Calculated properties

A15 Mo3Ge; r²SCAN (remark: doubtful); density of states within about 0.2 eV of the Fermi energy 0.441 states/eV per atom
Tm2O2Se (space group P-3m1); r²SCAN; density of states within about 0.2 eV of the Fermi energy 0.781 states/eV per atom; DOS spin polarization near E_F -89.75 %; largest local magnetic moment (spin contribution) 1.857 μ_B
A15 Nb3Sn (space group Pm-3n); AM05; total magnetic moment per atom 0.00 μB per atom
Pd4AuHgAs (space group P4/mmm, no. 123); r²SCAN; enthalpy of formation -0.31 eV/atom
RhSnS (space group P2_1/c, no. 14); HSE06+SOC; S_undoped(300 K) 583 μV K⁻¹; S_undoped(600 K) 299 μV K⁻¹; S_undoped(900 K) 208 μV K⁻¹
ZnGaSn2 (space group P4/mmm); r²SCAN; L* value 95; CIELAB a* (+ red, − green) 1; yellowness (b*) -1; CIELAB chroma C* 1
film of Li3NbO4(100) on Si(100); r2SCAN+rVV10 with HSE06 band edges; band offset VBM(film) − VBM(substrate) -3.96 eV; band offset CBM(film) − CBM(substrate) 0.405 eV
Hf4ZrMnSb2 (space group I4/mcm); r²SCAN; Mn-site μ_spin magnitude (incl. SOC) 2.60 μ_B; net spin moment μ_S from a spin-orbit calculation 1.77 μB per formula unit
Cu3Al (space group P4/mmm, no. 123); r²SCAN; g(E_F) 0.27 per eV per atom
LaAuS2 (space group Pnnm, no. 58); r2SCAN+rVV10; elastic constant C44 22.8 GPa; elastic constant C55 11.0 GPa; elastic constant C66 45.7 GPa
La5Pt2Si2 (space group Cmce, no. 64); r²SCAN; bulk modulus (K) 65.6 GPa
Ta6CN (space group P-31c, no. 163); r²SCAN; plasma frequency ω_p 2.55 eV; rms electron group velocity at E_F 2.19 ×10⁵ m/s; ρλ 17.6 ×10⁻¹⁶ Ω m²; lowest plasma frequency ω_p 2.47 eV; Drude plasma energy (maximum over directions) 2.72 eV; resistivity–mean free path product along the best axis 16.7 ×10⁻¹⁶ Ω m²
junction between GaN and AlN on Al0.5Ga0.5N(0001); HSE06+SOC; band offset CBM(second layer) − CBM(first layer) 1.39 eV; calculated band gap of the first layer 3.29 eV; calculated band gap of the second layer 5.36 eV [experiment: the interface of GaN with AlN (wurtzite): conduction band offset 2 eV (in size, (0001) face)]
PrGaTe2 (space group Cmcm), temperature: 300; r2SCAN+rVV10 (remark: without scattering by electrons; metallic, and in good metals electrons carry most of the heat; the lattice part leaves out scattering by electrons, so may be too high); lattice thermal conductivity along the most conductive direction at 300 K (BTE, r2SCAN) 6.13 W m-1 K-1; r2SCAN-BTE orientationally averaged lattice thermal conductivity at 300 K in the isotopically pure limit 4.33 W m-1 K-1; κ_L along a at 300 K (BTE, r2SCAN) 4.43 W m-1 K-1; κ_lat,b (300 K, BTE, r2SCAN) 2.24 W m-1 K-1; lattice thermal conductivity along [001] at 300 K obtained by solving the BTE with r2SCAN force constants 6.13 W m-1 K-1
CaBiO3 (space group R3), holes; r2SCAN+SOC; Seebeck coefficient S at T = 900 K and doping concentration 1e+18 cm⁻³ 786 μV K⁻¹; Seebeck coefficient S at T = 900 K and doping concentration 1e+19 cm⁻³ 588 μV K⁻¹; Seebeck coefficient S at T = 900 K and doping concentration 1e+20 cm⁻³ 389 μV K⁻¹; Seebeck coefficient S at T = 900 K and doping concentration 1e+21 cm⁻³ 190 μV K⁻¹
HfIrGe (space group P-62m, no. 189); r²SCAN; plasma frequency ω_p 2.63 eV; rms electron group velocity at E_F 2.89 ×10⁵ m/s; ρλ 22.9 ×10⁻¹⁶ Ω m²; lowest plasma frequency ω_p 2.09 eV; Drude plasma energy (maximum over directions) 3.46 eV; resistivity–mean free path product along the best axis 15.0 ×10⁻¹⁶ Ω m²
YHCl2 (space group P6_3/mmc, no. 194), -0.5% [1-100] uniaxial strain; DD-RSH-CAM; calculated E_g 6.62 eV
Ga2Al4As5P (space group P3m1, no. 156); HSE; mean atomic volume 22.4 Å³ per atom
Magnéli phase V8O15, (011) surface plane, O-terminated, with O, O, 2 O and V beneath; r²SCAN; vertical relaxation of surface oxygen (negative towards the centre of the slab) -0.39 Å
KMoH2Cl8 (space group P-1, no. 2); r2SCAN+U+rVV10; Curie–Weiss temperature 0.72 K
Ba3WO6 (space group P-1, no. 2); r²SCAN; elastic constant C11 133 GPa; elastic constant C12 62.5 GPa; elastic constant C13 75.9 GPa; elastic constant C22 109 GPa; elastic constant C23 55.8 GPa; elastic constant C33 148 GPa
RbPbCuF6 (space group Imma, no. 74); r²SCAN; Cu-site μ_spin magnitude (incl. SOC) 1.16 μ_B
FePO4 (space group P-1, no. 2); r2SCAN+U; crystallographic density D_x 3.21 g/cm³; E_compound − E_competing phases -25 meV per atom [experiment: FePO4 (α, trigonal, P3121): density 3.05 g/cm³ (298 K, average of several determinations, X-ray crystal structure)]
CsLa2CuSe4 (space group Cmcm, no. 63), neutral selenium monovacancy; r2SCAN+rVV10; ΔM_tot per vacancy 0.00 μ_B
Sc2CS (space group R-3m); r2SCAN+rVV10; bulk modulus B 135 GPa
IrV3O9 (space group C2/c, no. 15); r2SCAN+U; bulk modulus B 47 GPa
Zr6CuSn2 (space group P-62m), partner: sapphire(0001); r²SCAN; work of adhesion on sapphire(0001) (r2SCAN) 2.79 J/m²; wetting ratio on sapphire(0001) (r2SCAN) 0.78
KPF6 (space group R-3, no. 148); r²SCAN; rigidity modulus 11.2 GPa; elastic modulus (E) 28.7 GPa; Poisson ratio 0.28; crystallographic density D_x 2.95 g/cm³; bulk modulus (K) 21.7 GPa; universal anisotropy index A^U 1.1 [experiment: KPF6 (phase not stated): density 2.55 g/cm³ (298 K), bulk modulus 15 GPa]
Ba3Cu2Si4 (space group C2/m); r²SCAN; bulk modulus B 56 GPa
ordered Sr3As1.5P0.5 (space group P2_1/c, no. 14); r²SCAN; band gap E_g neglecting spin-orbit coupling (r2SCAN) 1.24 eV
AlSiTe (space group R-3m, no. 166); HSE06+D3; mean atomic volume 25.8 Å³ per atom
junction between β-(Al0.125Ga0.875)2O3 and β-(Al0.375Ga0.625)2O3 on β-Ga2O3(001); a dielectric-dependent hybrid+SOC; band offset CBM(second layer) − CBM(first layer) 0.438 eV; calculated band gap of the first layer 5.231 eV; calculated band gap of the second layer 5.714 eV